When silicon-site lithium in Ni2HfSi2 in I4/mmm, no. 139 (25% Li-doped) is calculated with r2SCAN meta-GGA, the average DOS within approximately ±0.4 eV of the Fermi level is 0.610 states/eV per atom.
We ran DFT-LDA on CuLaO3 in R-3c, no. 167 and found that its average DOS within approximately ±0.4 eV of the Fermi level is 0.250 states/eV per atom.
We ran WC on MgTaPd6 in P4/mmm and found that its average DOS within approximately ±0.4 eV of the Fermi level is 0.548 states/eV per atom.
We ran r2SCAN meta-GGA on PtCuRu2O8 in Immm, no. 71 ((100) in-plane biaxial strain of -1.5%) and found that its average DOS within approximately ±0.4 eV of the Fermi level is 0.572 states/eV per atom, its elastic strain energy is 4.863 meV per atom and its mean in-plane stress σ∥ (positive = tensile) is -5.214 GPa.
We ran HSE06 hybrid DFT on Cu5AgPt4 in Pmmm, no. 47 and found that its average DOS within approximately ±0.4 eV of the Fermi level is 0.393 states/eV per atom.
When silver-site palladium (next to 5 Ag, 4 Au and 3 In) in In2Ag3Au2 in C2/m, no. 12 (site fraction 1/12) is calculated with HISS, the average DOS within approximately ±0.4 eV of the Fermi level is 0.218 states/eV per atom.
When TiSn2S6 in P-31m is calculated with LDA (VWN), the average DOS within approximately ±0.4 eV of the Fermi level is 0.287 states/eV per atom.
When zinc-site indium in Zn2Ni9Ta in P4/mmm, no. 123 (site fraction 1/8) is calculated with DFT (PBEsol), the average DOS within approximately ±0.4 eV of the Fermi level is 0.966 states/eV per atom, the spin polarization ratio near the Fermi energy is -26.24 %, the total spin magnetic moment of the cell is 6.61 μ_B and the largest on-site spin moment is 0.409 μ_B.
We ran AM05 on InFe2Ti in P4/mmm, no. 123 (parallel (FM) spin order) and found that its average DOS within approximately ±0.4 eV of the Fermi level is 1.081 states/eV per atom, its spin polarization ratio near the Fermi energy is -44.11 % and its largest on-site spin moment is 0.526 μ_B.
When tin-site lead (site 1 of 2) in Sn3InTe4 in P4/mmm, no. 123 (site fraction 1/12) is calculated with DFT (PBEsol), the average DOS within approximately ±0.4 eV of the Fermi level is 0.271 states/eV per atom.
When CdHf11Si8 in I4/m, no. 87 is calculated with HSE06 hybrid DFT, the average DOS within approximately ±0.4 eV of the Fermi level is 0.386 states/eV per atom.
When aluminum-site zinc (14-fold site) in Al3PtRu2 in Cmmm, no. 65 (site fraction 1/12) is calculated with GAM, the average DOS within approximately ±0.4 eV of the Fermi level is 0.508 states/eV per atom.
We ran r2SCAN meta-GGA on copper-site cadmium in Cu2AgI4 in P-42m, no. 111 (site fraction 1/8) and found that its average DOS within approximately ±0.4 eV of the Fermi level is 0.706 states/eV per atom.
When Heusler Co2MnSi in Fm-3m, no. 225 is calculated with DFT (PBEsol), the average DOS within approximately ±0.4 eV of the Fermi level is 0.383 states/eV per atom, the spin polarization ratio near the Fermi energy is 61.60 % and the largest on-site spin moment is 2.934 μ_B. Measurements on it find an ordered moment of 3.57 μB (Heusler, for Mn).
We ran MS-B86bl on Sn9Cu10Cd2Au3La6 in P2, no. 3 (distant dopant pair) and found that its average DOS within approximately ±0.4 eV of the Fermi level is 0.439 states/eV per atom.
We ran r2SCAN+SOC on neutral tellurium on the sulfur site (next to 1 Nb and 2 Re) in ReNbS2Te2 in Imm2, no. 44 (36 atoms/cell) and found that its average DOS within approximately ±0.4 eV of the Fermi level is 0.486 states/eV per atom.
We ran r2SCAN meta-GGA on RhFeNb6 in Pm-3, no. 200 and found that its average DOS within approximately ±0.4 eV of the Fermi level is 0.753 states/eV per atom.
We ran LAK on Y5Sn3 in P63/mcm and found that its average DOS within approximately ±0.4 eV of the Fermi level is 0.553 states/eV per atom.
We ran r2SCAN+SOC on ZnRu3Ta8 in P4/mmm, no. 123 and found that its average DOS within approximately ±0.4 eV of the Fermi level is 0.714 states/eV per atom.
When WTi2Si2 in P4/mbm, no. 127 is calculated with DFT-LDA, the average DOS within approximately ±0.4 eV of the Fermi level is 0.470 states/eV per atom.
We ran optB88-vdW on Zn12Fe in Im-3, no. 204 and found that its average DOS within approximately ±0.4 eV of the Fermi level is 0.430 states/eV per atom, its spin polarization ratio near the Fermi energy is -14.20 % and its largest on-site spin moment is 1.756 μ_B.
We ran r2SCAN meta-GGA on GaW3C2 in P63/mmc, no. 194 and found that its average DOS within approximately ±0.4 eV of the Fermi level is 0.587 states/eV per atom.
We ran DFT (PBEsol) on a neutral vacant copper site (site 1 of 2) in Cu3FeZr4 in P4/mmm, no. 123 (32 atoms/cell) and found that its average DOS within approximately ±0.4 eV of the Fermi level is 1.033 states/eV per atom, its spin polarization ratio near the Fermi energy is 5.20 % and its largest on-site spin moment is 0.764 μ_B.
When pyrochlore Mo2Y2O7 (+2% equibiaxial strain in (001), other strain components zero) is calculated with r2SCAN meta-GGA, the average DOS within approximately ±0.4 eV of the Fermi level is 0.229 states/eV per atom, the spin polarization ratio near the Fermi energy is 99.99 %, the largest on-site spin moment is 1.776 μ_B, the elastic strain energy is 13.06 meV per atom and the mean in-plane stress σ∥ (positive = tensile) is 8.561 GPa.
We ran rev-vdW-DF2 on a neutral vacant zirconium site in InIr2Zr in P4/mmm, no. 123 (32 atoms/cell) and found that its average DOS within approximately ±0.4 eV of the Fermi level is 0.357 states/eV per atom.
When PtV2Nb2 in Cm, no. 8 is calculated with AM05, the average DOS within approximately ±0.4 eV of the Fermi level is 1.167 states/eV per atom.
We ran AM05 on ordered SnTaTe0.25Se0.75 in I4mm, no. 107 and found that its average DOS within approximately ±0.4 eV of the Fermi level is 0.439 states/eV per atom.
When aluminum-site zinc in AlSc3O in Pm-3m, no. 221 (site fraction 1/8) is calculated with HSE06 hybrid DFT, the average DOS within approximately ±0.4 eV of the Fermi level is 0.527 states/eV per atom.
We ran SCAN on Al2Ni9Si in P4/mmm, no. 123 (1.5 GPa) and found that its average DOS within approximately ±0.4 eV of the Fermi level is 0.867 states/eV per atom.
When Hf2Ge in I4/mcm is calculated with optB88-vdW, the average DOS within approximately ±0.4 eV of the Fermi level is 0.447 states/eV per atom.
When GaTa2C MAX phase in P63/mmc, no. 194 is calculated with SOGGA11, the average DOS within approximately ±0.4 eV of the Fermi level is 0.353 states/eV per atom.
When PtCaGe in P21/c, no. 14 is calculated with WC, the average DOS within approximately ±0.4 eV of the Fermi level is 0.290 states/eV per atom.